Compound	Space group	Case	Method	Result	expt.
Ca2 Cu1 Ni2 Si4	Cmcm	-	r²SCAN	density ρ 4.32 g/cm³; E_hull (compound itself excluded from the hull) 12 meV atom⁻¹; E_coh 4.57 eV per atom; density of states at the Fermi energy 0.36 per eV per atom	-
Pd1 Tl1	P6/mmm	-	r²SCAN	density ρ 11.93 g/cm³; E_hull (compound itself excluded from the hull) -14 meV atom⁻¹; E_coh 3.34 eV per atom; density of states at the Fermi energy 0.49 per eV per atom	-
Cu12 K4 Se11	I4̄2m	-	r²SCAN+rVV10	density ρ 4.83 g/cm³; E_hull (compound itself excluded from the hull) 76 meV atom⁻¹; E_coh 3.52 eV per atom; density of states at the Fermi energy 0.43 per eV per atom	-
Be1 Sb2 Si1 V4	I4/mcm	treated as non-magnetic	r²SCAN	density ρ 6.85 g/cm³; E_coh 4.16 eV per atom; density of states at the Fermi energy 0.79 per eV per atom	-
Cl3 Mo1 O1	P4₂nm	-	r²SCAN+rVV10	density ρ 3.26 g/cm³; E_hull (compound itself excluded from the hull) -34 meV atom⁻¹; E_coh 4.01 eV per atom	Cl3 Mo1 O1 (monoclinic, P21/c): density 3.151 g/cm³ (single crystal, X-ray density, X-ray diffraction)
Ba1 Ga1 Rb1 Te5 Th1	Cmc2₁	-	r²SCAN+rVV10	density ρ 5.69 g/cm³; E_hull (compound itself excluded from the hull) 39 meV atom⁻¹; E_coh 4.07 eV per atom	-
Na3 Rh1 Si1	P4/mmm	-	r²SCAN	density ρ 2.50 g/cm³; E_hull (compound itself excluded from the hull) 7 meV atom⁻¹; E_coh 3.02 eV per atom; density of states at the Fermi energy 0.36 per eV per atom	-
Ta2NiC2	I4/mmm	-	r²SCAN	density ρ 13.05 g/cm³; E_hull (compound itself excluded from the hull) -35 meV atom⁻¹; E_coh 7.74 eV per atom; density of states at the Fermi energy 0.27 per eV per atom	-
Ba2 Br2 Cu3 O4	I4/mmm	-	r²SCAN	density ρ 5.03 g/cm³; E_coh 4.37 eV per atom; density of states at the Fermi energy 0.12 per eV per atom	-
Cs1 O3 P1	C222₁	-	r²SCAN	density ρ 3.65 g/cm³; E_hull (compound itself excluded from the hull) 22 meV atom⁻¹; E_coh 4.95 eV per atom	-
O5 Rb1 Sb1 Si1	Pna2₁	-	r²SCAN	density ρ 4.52 g/cm³; E_hull (compound itself excluded from the hull) -59 meV atom⁻¹; E_coh 5.06 eV per atom	-
Mg2MnH7	Cmcm	-	r²SCAN	density ρ 2.55 g/cm³; E_hull (compound itself excluded from the hull) -3 meV atom⁻¹; E_coh 2.51 eV per atom	-
Ag1 Ga1 Se4 Si1	I4̄	-	r²SCAN+rVV10	density ρ 5.11 g/cm³; E_coh 3.64 eV per atom	Ag1 Ga1 Se4 Si1 (orthorhombic): density 5.003 g/cm³ (180 K, calculated from X-ray cell)
ramsdellite MnO₂	Pnma	-	r²SCAN	density ρ 4.88 g/cm³; E_hull (compound itself excluded from the hull) 9 meV atom⁻¹; E_coh 4.97 eV per atom	density 4.83 g/cm³ (ramsdellite, measured specific gravity); MnO2 (phase not stated): cohesive energy 1299.1 kJ/mol (298 K)
B2 C1 Sc1 V2	Cmmm	-	r²SCAN	density ρ 4.87 g/cm³; E_hull (compound itself excluded from the hull) 79 meV atom⁻¹; E_coh 6.30 eV per atom; density of states at the Fermi energy 0.43 per eV per atom	-
LiAc2TaO6	P21/m	-	r²SCAN	density ρ 8.70 g/cm³; E_hull (compound itself excluded from the hull) 75 meV atom⁻¹; E_coh 6.68 eV per atom	-